Computed values

[DFT-r2SCAN] BaSn₂F₁₁ [Cmmm, orthorhombic]: N_v at 300 K = 4.1e+20 per cm³, spacing between the uppermost valence band and the next one of like spin = 0.01 eV, energy separation between the spin-up and spin-down valence-band maxima = 0.00 eV